Computed values

1. GaMn₂Pd₄Sn (space group R-3m): DFT-r2SCAN magnetization 0.83 T, Fermi-level spin polarization -1 %
2. Ag₂GaGeSr (space group I4mm): DFT-PBEsol enthalpy of formation -0.37 eV per atom
3. In₂RhRu (space group Fm-3m): DFT-r2SCAN wavelength of the dip in R(λ) 490 nm, R_min at the reflectivity dip 40 %
4. BaZn2GaGe (space group I4mm): DFT-r2SCAN plasma frequency ωp 4.53 eV, rms band velocity at the Fermi level 7.10 ×10⁵ m/s, product of electrical resistivity ρ and carrier mean free path λ 18.1 ×10⁻¹⁶ Ω m², minimum plasma frequency 3.77 eV, ħω_p (max) 4.86 eV, best-axis ρλ 16.7 ×10⁻¹⁶ Ω m²
5. bertrandite (Be₄H₂O₉Si₂): DFT-HSE06 electronic contribution to the dielectric constant 2.53, refractive index 1.59, optical anisotropy Δn 0.025, sub-bandgap reflectance 0.052, αel 12.2 Å³ per formula unit; vs measured: refractive index 1.602 (bertrandite, at 589 nm), size of the birefringence 0.027 (bertrandite, single crystal)
6. AuSe₂Y (space group Pmn2₁): r2SCAN+rVV10 electron occupation of the 4d subshell per yttrium atom 1.7, electron occupation of the 5d subshell per gold atom 9.6, occupied Au 5d band centre relative to the VBM -3.15 eV, electron occupation of the 4p subshell per selenium atom 4.7, occupied Se 4p band centre relative to the VBM -2.66 eV
7. rhombohedral CoLaO₃: HSE03 theoretical band gap 2.36 eV; vs measured: band gap 0.3 eV
8. Mn2Ni (space group Pnma): DFT-r2SCAN (remark: metallic, and in good metals electrons carry most of the heat) Pugh ratio (K/G) 1.96, speed of longitudinal sound waves 5.15 km/s, vt 2.84 km/s, mean sound velocity vm 3.16 km/s, T_Debye 401 K, minimum phonon thermal conductivity 1.1 W/mK
9. Al₄MgSr (space group P6/mmm): DFT-r2SCAN Vzz(Sr) -1.54 ×10²¹ V/m², asymmetry parameter η of the Sr EFG tensor 0.00, unsigned quadrupole coupling constant (QCC) of Sr 11.4 MHz, highest Sr NQR frequency 1.90 MHz, Vzz(Mg) -0.05 ×10²¹ V/m², asymmetry parameter η of the Mg EFG tensor 0.00
10. Sr2NiWO6 (space group I4/m), +1% uniaxial strain along [001]: DFT-PBEsol (remark: doubtful) hole conductivity effective mass (directional harmonic mean) 0.771 m_e
11. Ca₁₆N₃₄Si₁₇ (space group F-43m): DFT-r2SCAN Ca 3d partial density of states at the Fermi level per eV per Ca atom 0.081, Si 3p partial density of states at the Fermi level per eV per Si atom 0.007, N 2p partial density of states at the Fermi level per eV per N atom 0.37
12. Ca8PdGa2 (space group C2/m): DFT-r2SCAN unscreened plasma energy of the conduction electrons 2.03 eV, lowest of the three principal unscreened plasma energies 1.78 eV, lowest plasmon frequency 10.31 eV, −Re(ε)/Im(ε) at a wavelength of 633 nm 0.44, solar absorptance of an opaque sample 43 %, visible light transmission (VLT) through a 10 nm film 37 %
13. T1-phase NaNbO₃ (space group Cmcm): DFT-r2SCAN distance to the convex hull 9 meV/atom, cohesive energy (E_coh) 5.94 eV per atom, ρ_calc 4.62 g/cm^3; vs measured: NaNbO3 (orthorhombic, Pbcm): density 4.55 g/cm³
14. Ca₆PtRh (space group Amm2): r2SCAN+rVV10 unscreened plasma energy of the conduction electrons 2.76 eV, lowest of the three principal unscreened plasma energies 2.40 eV, lowest plasmon frequency 9.58 eV, −Re(ε)/Im(ε) at a wavelength of 633 nm 0.68, solar absorptance of an opaque sample 39 %, visible light transmission (VLT) through a 10 nm film 44 %
15. Br₅ThTl (space group Immm): r2SCAN + spin-orbit coupling SOC-induced valence-band spin splitting 0.00 meV, valence-band spin-splitting coefficient α 0.00 eV Å, spin splitting ΔCB 0.00 meV, conduction-band spin-splitting constant α 0.00 eV Å
16. As₄CoMn₃ (space group P2/m): r2SCAN + spin-orbit coupling orbital moment μL of Co for b-axis magnetisation 0.052 μ_B